Computed values

| Formula | Space group | Method | Result |
|---|---|---|---|
| ThFe2H2 | No. 191 | PET-OMat-S (machine-learned potential) | volume of the unit cell 58.05 Å³; number of atoms in the cell 5; volume per atom 11.61 Å³ |
| ω-zirconium | No. 191 | r2SCAN | conventional cell volume 69.39 Å³; number of atoms in the cell 3 |
| CaMgNiGa2 | No. 123 | PET-OMat-S (machine-learned potential) | unit cell volume (5 atoms) 101.9 Å³; volume per atom 20.38 Å³ |
| Li2MgZnAs2 | No. 115 | PBEsol | unit cell volume (6 atoms) 108.9 Å³ |
| CaSnPbCl6 | No. 149 | PET-OMat-S (machine-learned potential) | unit cell volume 278.6 Å³; number of formula units Z 1; volume per atom 30.96 Å³ |
| NbRhB | Pnma | r2SCAN | volume of the conventional unit cell 147.6 Å³; number of atoms in the cell 12; volume per atom 12.30 Å³ |
| Ni3InP5 | No. 10 | r2SCAN+rVV10 | cell volume V 263.7 Å³; number of atoms in the cell 18 |
| Zn3S2Te | No. 156 | Stillinger-Weber (force field) | unit-cell volume 137.3 Å³; number of formula units Z 1 |